DFT results

According to r2SCAN+rVV10, hexagonal Fe₃RuSc₂ in #194 has a magnetic moment of 6.22 μB per formula unit.
At the r²SCAN level, Sc2IrO6 in P-31m (remark: the magnetic order is undecided) shows a magnetic moment of 0.00 μB per formula unit.